DFT-r2SCAN predicts that grossular (Ca3Al2Si3O12) has a cell volume (160 atoms) of 1659 Å³. PET-OMat-S+D3(BJ) (machine-learned potential) gives SrLaGaO4 (I4mm) a unit cell volume of 187.5 Å³ and a number of formula units Z of 2. DFT-r2SCAN predicts that AuGaTe2 (I-42d) has a volume of the unit cell of 480.6 Å³ and a number of atoms in the cell of 16. SCAN gives NaBaP (F-43m) a unit cell volume (12 atoms) of 394.7 Å³ and a volume per atom of 32.89 Å³. DFT-PBEsol gives Fe5PtPdNi (Amm2) a unit-cell volume of 195.5 Å³, a number of atoms in the cell of 16 and a volume per atom of 12.22 Å³. EAM (force field) predicts that TiNiCo4 (F-43m) has a volume of the conventional unit cell (Z = 4) of 298.9 Å³. DFT-HSE06 gives double perovskite Ba2GdNbO6 (I4/m) a conventional cell volume of 305.4 Å³ and a number of atoms in the cell of 20. PET-OMat-S (machine-learned potential) gives GaAl2BP4 (Pm) a unit cell volume (16 atoms) of 293.6 Å³.